Formula	Symmetry	Theory	Remark	Result
Mn2RuPtP2	Pmn21	optB88-vdW	another spin order may be lower	total magnetic moment 6.00 μB per formula unit
Ba3CaGeN4	P-1	r2SCAN	-	total spin moment 0.00 μB per formula unit
triclinic CaZrWN₄ (calcium zirconium tungsten nitride)	P1̄, no. 2	r2SCAN	-	magnetic moment per formula unit 0.00 μB
rhombohedral MgMnS₂ (magnesium manganese sulfide)	R3̄m, no. 166	r2SCAN+rVV10	-	total moment μ_tot 0.00 μB per formula unit
tetragonal Dy-Mg compound Dy₅Mg₂	I4/mmm, no. 139	r2SCAN	4f moments left out; the magnetic order is undecided	net moment per formula unit 0.00 μB
cubic CoPd₂S₄ (cobalt palladium sulfide)	Fd3̄m, no. 227	r2SCAN	-	net moment 1.04 μB/formula unit
hexagonal BLuSi	P6̄m2, no. 187	r2SCAN	-	magnetic moment 0.00 μB/formula unit
monoclinic I₆Nb₂Se	C2/c, no. 15	r2SCAN+rVV10	-	total magnetic moment 0.00 μB per formula unit
orthorhombic CaFeOS	Cmc2₁, no. 36	PBE0	-	total spin moment 0.00 μB/formula unit
tetragonal Mn-Co-Sn compound MnCo₂Sn	P4/mmm, no. 123	vdW-DF2	-	magnetic moment 5.02 μB/formula unit
orthorhombic Mn-Rh-Cd-In compound MnRh₆CdIn₄	Cmmm, no. 65	r2SCAN	another spin order may be lower	net moment m per formula unit 4.82 μ_B
Ce2RuFeSi2	P-4m2	r2SCAN	doubtful; another spin order may be lower	net magnetic moment 1.19 μB/formula unit
hexagonal LiTaO₂ (lithium tantalum oxide)	P6₃/mmc, no. 194	HSE06	-	magnetic moment 0.00 μB per formula unit
rhombohedral N₂OZn₂Zr	R3m, no. 160	HSE06+D3	-	net moment m per formula unit 0.00 μ_B
theophrastite (H₂NiO₂)	-	r2SCAN+rVV10	other calculations of this phase find no net moment	total moment μ_tot 2.0 μB per formula unit
monoclinic Hg-In-Bi compound Hg₂InBi₅	Cm, no. 8	r2SCAN+rVV10	-	total magnetic moment per formula unit 0.00 μB